| crystal | space group | method | unit cell volume [Å³] | number of formula units Z |
|---|---|---|---|---|
| U2Ge3Si3 | Pmmm | DFT-r2SCAN | 140.8 | 1 |